First-principles data

CuAl3P2Te2 (P-4m2); PET-OMat-S+D3(BJ) (machine-learned potential) (remark: without LO-TO splitting); highest zone-center phonon frequency: 423 cm-1
YPt2B (P6222); r²SCAN (remark: without LO-TO splitting); highest zone-center phonon frequency: 675 cm-1
Zr-Pd compound Zr₃Pd₅ (P4/mmm); GGA-PBEsol (remark: without LO-TO splitting); highest zone-center phonon frequency: 220 cm-1
CsSnSb (P63mc); PET-OMat-S (machine-learned potential) (remark: without LO-TO splitting); highest zone-center phonon frequency: 157 cm-1